DFT results

* orthorhombic BiCoMn2O6 (space group C2221): r2SCAN+U+rVV10 volume 11.4 Å³/atom
* orthorhombic Hg3S2Se (space group Imm2): LDA lowest optical phonon at the zone centre (negative if imaginary) 22.65 cm⁻¹
* IrGa2 (space group Cmcm): r2SCAN with spin–orbit coupling (remark: The undoped crystal's own electrons and holes change the coefficient by 10 μV/K or more up to 10²¹ per cm³ at 300 K, up to 10²¹ at 600 K and up to 10²¹ at 900 K, and the second set's often at heavier doping and lower temperature too. Those values hang on the overlap, and on giving electrons and holes the same relaxation time. HSE06 gives these bands no gap) undoped Seebeck coefficient (300 K) 1 μV/K, undoped Seebeck coefficient (600 K) 2 μV/K, undoped Seebeck coefficient (900 K) 4 μV/K
* tetragonal MgRhPd6 (space group P4/mmm): r2SCAN magnetic moment 0.33 μB/atom
* PtAlCrSe4 (space group P21/m): r2SCAN+rVV10 volume 22.9 Å³/atom
* Ni3Mn2Ti(PO4)6 (space group P1): r2SCAN+U distance to the next valence band of its spin 0.02 eV
* cubic CuNiCo4S8 (space group F-43m): r2SCAN formation energy -0.53 eV/atom
* tetragonal Ti2Ni2InSb (space group I-42d): r2SCAN energy above hull 0.0 meV/atom, cohesive energy 4.49 eV/atom, density 7.26 g/cm³, formation energy with spin-orbit coupling -0.549 eV/atom
* YInW2O8 (space group P-3m1): PBEsol (remark: doubtful) electron effective mass 1.44 m_e
* rhombohedral yttrium oxyfluoride (0001)/trigonal hafnium disulfide (0001): r2SCAN+rVV10 with HSE06 band edges valence offset (film less substrate) -0.53 eV, conduction offset (film less substrate) 4.28 eV
* monoclinic LuY15O24 (space group C2): r2SCAN (remark: without LO-TO splitting) highest zone-center phonon 594 cm-1
* tetragonal MgZr2Pt2 (space group P4/mbm): r2SCAN field gradient Vzz (Mg) 1.17 ×10²¹ V/m², field gradient's asymmetry (Mg) 0.00, quadrupole coupling size (Mg) 5.62 MHz, highest NQR line (Mg) 1.69 MHz, field gradient Vzz (Zr) 5.92 ×10²¹ V/m², field gradient's asymmetry (Zr) 0.86